Calculated properties

Q: What does PBEsol give for AgK2 in P6/mmm?
A: The unit cell volume is 108.6 Å³ and the number of atoms in the cell is 3.

Task: estimate the PBE result for B20 OsSi.
Answer: unit cell volume 110.1 Å³, number of formula units Z 4 and volume per atom 13.76 Å³

Q: What does PBEsol give for As6Mo2NbTa in Cm?
A: The unit cell volume is 355.1 Å³, the number of formula units Z is 2 and the volume per atom is 17.76 Å³.

Task: estimate the PBEsol result for OTa in Pm-3m.
Answer: unit cell volume 73.62 Å³ and number of atoms in the cell 6

Q: What does r²SCAN give for AgGa2Y in Cmcm?
A: The unit cell volume (16 atoms) is 309.4 Å³.

Q: What does r²SCAN give for La3AgO6 in P2/m?
A: The unit cell volume is 154.9 Å³ and the number of atoms in the cell is 10.

Q: What does MS2 give for orthorhombic perovskite HfO3Sr in Pnma?
A: The unit cell volume (20 atoms) is 271.4 Å³ and the volume per atom is 13.57 Å³.

Task: estimate the HSEsol result for MgCdGe2P4 in I-4.
Answer: unit cell volume (16 atoms) 347.7 Å³ and volume per atom 21.73 Å³

Q: What does r²SCAN give for BeSe5Zn4 in I-4?
A: The unit cell volume (20 atoms) is 430.1 Å³.

Q: What does r²SCAN give for CNZr2 in R-3m?
A: The unit cell volume (hexagonal axes) is 150.8 Å³, the number of atoms in the cell is 12 and the volume per atom is 12.57 Å³.

Task: estimate the r²SCAN+rVV10 result for AsBaN in C2/m.
Answer: unit cell volume (12 atoms) 328.6 Å³ and volume per atom 27.38 Å³

Q: What does r²SCAN give for BaPbTe2 in P4/mmm?
A: The unit cell volume is 158.9 Å³ and the number of atoms in the cell is 4.

Q: What does LDA give for orthopyroxene-type GeMnO3?
A: The unit cell volume is 928.0 Å³ and the number of formula units Z is 16.

Task: estimate the HSE06+D3 result for ordered W0.5Mo0.5S2 in Pm.
Answer: unit cell volume 99.90 Å³ and number of atoms in the cell 6

Task: estimate the PBE result for HfN4Ti2V in P2/m.
Answer: unit cell volume 80.63 Å³ and number of formula units Z 1

Q: What does r²SCAN give for LaSO in Cmce?
A: The unit cell volume (Z = 8) is 469.4 Å³ and the volume per atom is 19.56 Å³.

Q: What does r²SCAN give for BiEr2Te in R-3m (remark: doubtful: the cell isn't fully relaxed)?
A: The unit cell volume (hexagonal axes, Z = 3) is 381.8 Å³ and the volume per atom is 31.82 Å³.

Task: estimate the PBEsol result for GeOs in P213.
Answer: unit cell volume 116.4 Å³ and number of atoms in the cell 8

Q: What does SCAN give for BaCaO12Pb2Ti4 in Amm2 (remark: doubtful: it relaxed to a cell whose proportions differ from the given one's by over 8%)?
A: The unit cell volume is 512.1 Å³ and the number of formula units Z is 2.

Task: estimate the r²SCAN result for AsS3Sc4 in I4/mmm.
Answer: unit cell volume (Z = 2) 294.8 Å³ and volume per atom 18.43 Å³

Q: What does r²SCAN+U give for AuCrF5 in C2/c?
A: The unit cell volume (Z = 4) is 380.5 Å³ and the volume per atom is 13.59 Å³.

Task: estimate the PET-OMat-S (machine-learned potential) result for CoPdRuSi6 in I4mm.
Answer: unit cell volume (18 atoms) 264.8 Å³ and volume per atom 14.71 Å³

Q: What does PBEsol give for TiSi5C6 in R3?
A: The unit cell volume (hexagonal axes, Z = 3) is 386.5 Å³ and the volume per atom is 10.74 Å³.

Task: estimate the PBEsol result for HfTiPd2Cu2Al2 in P-4m2.
Answer: unit cell volume 117.4 Å³ and number of atoms in the cell 8